[DFT (r2SCAN)] AlTa3N6 (space group P21/m): cell volume (Z = 2) = 196.0 Å³
[DFT (r2SCAN)] FeZrP (space group Pnma): cell volume (12 atoms) = 168.7 Å³
[DFT (r2SCAN)] LaCa2S3 (space group P-3m1): cell volume = 143.4 Å³, number of atoms in the cell = 6
[PBE+U] VBaLiF6 (space group P-31c): cell volume (18 atoms) = 280.6 Å³
[DFT (r2SCAN)] Si16BC14N (space group P1): cell volume (32 atoms) = 333.1 Å³
[PET-MAD-S 1.6 (machine-learned potential)] Ir4Bi4Se3S (space group R3): cell volume (hexagonal axes) = 754.2 Å³, number of formula units Z = 3
[PET-OMAD-S (machine-learned potential)] BiScO3 (space group Pnma): cell volume = 258.3 Å³, number of atoms in the cell = 20
[DFT (r2SCAN)] YBa2O4 (space group I4/mmm): cell volume (14 atoms) = 257.5 Å³, volume per atom = 18.39 Å³
[DFT (r2SCAN)] ilmenite-type MgGeO3 (space group R-3): cell volume (hexagonal axes, 30 atoms) = 290.7 Å³, volume per atom = 9.691 Å³
[r²SCAN+D3(BJ)] Hf2PSe2 (space group R-3m): cell volume (hexagonal axes) = 327.1 Å³, number of atoms in the cell = 15
[MACE-MPA-0 (machine-learned potential)] Zn4P2S (space group P4/mmm): cell volume (Z = 1) = 127.6 Å³
[r²SCAN+rVV10] LaOSe (space group P21/c): cell volume (Z = 4) = 260.2 Å³
[DFT (PBEsol)] ZnNiPd2Sc4 (space group R-3m): cell volume (hexagonal axes, Z = 3) = 409.5 Å³
[DFT-LDA] Janus SnSSe (space group P3m1): cell volume = 69.00 Å³, number of atoms in the cell = 3, volume per atom = 23.00 Å³
[PET-OMAD-S+D3(BJ) (machine-learned potential)] HfIn3Sc3Se8 (space group R-3m): cell volume (hexagonal axes, 45 atoms) = 1074 Å³
[PBE+D3(BJ)] TaMoSe4 (space group P-6m2): cell volume (Z = 1) = 123.3 Å³
[DFT (PBEsol)] Ge2STe (space group Pm): cell volume = 96.06 Å³, number of atoms in the cell = 4
[r²SCAN+D4] MoS2 (space group C2/m): cell volume (Z = 4) = 217.8 Å³, volume per atom = 18.15 Å³
[DFT (PBE)] PbAg2Li (space group Fm-3m): cell volume (16 atoms) = 325.4 Å³
[r²SCAN+D4] As2TeSe2 (space group R3m): cell volume (hexagonal axes) = 373.1 Å³, number of formula units Z = 3
[r²SCAN+U] MnFeO3 (space group C2/m): cell volume = 226.0 Å³, number of atoms in the cell = 20
[PET-OMAD-S (machine-learned potential)] pyroxene-type GaBiO3: cell volume = 276.7 Å³, number of atoms in the cell = 20, volume per atom = 13.84 Å³
[DFT (PBEsol)] Th3Ti2N6 (space group I4/mmm): cell volume = 298.5 Å³, number of atoms in the cell = 22
[rVV10] Sb2OSSe (space group C2/m): cell volume (Z = 4) = 476.6 Å³, volume per atom = 23.83 Å³